Computed values

MoNb<sub>2</sub>Rh (space group P4/mmm) | r²SCAN | unscreened free-electron (Drude) plasma energy: 5.12 eV | lowest principal unscreened plasma frequency: 5.07 eV | lowest plasmon energy: 11.35 eV | −ε<sub>1</sub>/ε<sub>2</sub> at 633 nm: 0.14 | solar-weighted absorptance of an optically thick sample: 35 % | T<sub>lum</sub> (film thickness 10 nm): 11 %
Al<sub>5</sub>As<sub>4</sub>InP<sub>2</sub> (space group P3m1) | HSE | effective mass of electrons: 0.32 mₑ
AsBeHf (space group P-6m2) | r²SCAN+rVV10 | compression modulus: 139 GPa
BiPd<sub>4</sub>Pt<sub>4</sub> (space group I4/mmm) | r²SCAN | hyperbolic window width: 0.00 eV | mean interband ε″ (800–2500 nm): 63
(130) GaNZr<sub>3</sub> surface (space group Cmcm) | r²SCAN | surface energy σ: 1.77 J/m2
Mn<sub>3</sub>N<sub>2</sub>Zn (space group P6<sub>3</sub>/mmc) | r²SCAN | compression modulus: 118 GPa
BaV2F12 (space group C2) | r²SCAN+rVV10 | average phonon frequency of the Ba atoms: 93 cm⁻¹ | average phonon frequency of the V atoms: 391 cm⁻¹ | average phonon frequency of the F atoms: 317 cm⁻¹
Ca2HfSnN4 (space group P2/m) | r²SCAN | phonon cutoff frequency: 640 cm⁻¹ | first moment of the normalized phonon density of states: 325 cm⁻¹ | Θ<sub>D</sub> from the first moment of the phonon DOS: 623 K | maximum phonon gap: 0 cm⁻¹ | ZPE: 60.4 meV/atom | c<sub>v</sub> at 298 K: 0.368 J g⁻¹ K⁻¹
Cu3TaTe3Se (space group R3m), electrons | HSE06+SOC | thermopower at 900 K for a doping level of 1e+18 cm⁻³: -737 uV/K | thermopower at 900 K for a doping level of 1e+19 cm⁻³: -539 uV/K | thermopower at 900 K for a doping level of 1e+20 cm⁻³: -341 uV/K | thermopower at 900 K for a doping level of 1e+21 cm⁻³: -147 uV/K
NdPaC2 (space group R-3m), (10-14) surface | r²SCAN | work function φ: 2.86 eV
Ca5In2Ga2 (space group Cmce) | r²SCAN | indium 5s occupation number per atom: 1.6 | centre of gravity of the occupied In 5s states with respect to the Fermi energy: -5.20 eV | indium 5p occupation number per atom: 2.9 | centre of gravity of the occupied In 5p states with respect to the Fermi energy: -1.16 eV | gallium 4s occupation number per atom: 1.5 | centre of gravity of the occupied Ga 4s states with respect to the Fermi energy: -5.94 eV
(101) As<sub>2</sub>SSc<sub>6</sub> surface (space group C2/m) | r²SCAN | surface energy σ: 1.10 J/m2
Mg2AgGa5 (space group I4/mmm) | r²SCAN | volume-normalised absorption cross-section of a small spherical particle in water over 400–700 nm: 5.3 μm²/μm³ | volume-normalised absorption cross-section of a small spherical particle in water over 700–1350 nm: 1.2 μm²/μm³
PaRb<sub>3</sub>Se<sub>4</sub> (space group Cmmm) | r²SCAN+rVV10 | volume: 34.7 Å^3/atom
orthorhombic perovskite F<sub>3</sub>FeNa | r²SCAN+U | energy above the convex hull: 0.0 meV/atom | density ρ: 3.72 g cm⁻³
LiO<sub>3</sub>Pu (space group Pnma) | r²SCAN shifted to the HSE06 gap | n(0): 2.35 | high-frequency dielectric constant: 5.54 | refractive index at 589 nm: 2.63 | static electronic birefringence: 0.127 | birefringence (λ = 589 nm): 0.141 | photon energy hν at the 1 per micron onset of direct absorption: 2.31 eV